MACE-MPA-0 (machine-learned potential) predicts that Co4Mg3Si4 (I-43m, No. 217) has an enthalpy of formation of -0.36 eV per atom.

GAM gives a sheet of Hf2S3Se (Pm) (2 layers) (remark: doubtful) a CBM depth below vacuum of 4.88 eV.

r²SCAN+rVV10 gives PdSnTe4 (P2/m, No. 10) an ε″ (interband, 3 eV) of 6.1 and an ε″ (interband, 5 eV) of 5.1.

HSE06 predicts that a random solid solution of Sr3V1.5P0.5O8 (R-3m, No. 166) has a computed band-gap energy of 5.32 eV.

r²SCAN+U predicts that Fe2Ni2O7Sr (I4/mmm, No. 139) has a principal EFG component Vzz at the Sr site of 3.54 ×10²¹ V/m², an asymmetry parameter of the electric field gradient at Sr of 0.97, a Sr quadrupolar coupling constant CQ (absolute value) of 26.1 MHz, a highest Sr NQR frequency of 3.99 MHz, a principal EFG component Vzz at the Ni site of 2.09 ×10²¹ V/m² and an asymmetry parameter of the electric field gradient at Ni of 0.59.

r2SCAN gives non-crystalline TiCu (remark: a learned potential made the glass; this method failed its lab check) a thermal conductivity κ at 600 K of 8.93 W/m·K.

r²SCAN with HSE06 band edges predicts that silicon on the aluminum site in Ag2AlBSe4 (I-4, No. 82) (optimal growth conditions for forming the defect) has a defect formation energy at mid-gap of 1.34 eV.

HSE06 gives Cl5Cu2Rb2 (Ima2, No. 46) a highest Cu on-site moment magnitude within atom-centered spheres of 0.46 μB.